First-principles data

formula & symmetry & method & volume of the unit cell [Å³] & number of atoms in the cell \\
\hline
BaLaO & No. 129 & r²SCAN+rVV10 & 230.5 & 6 \\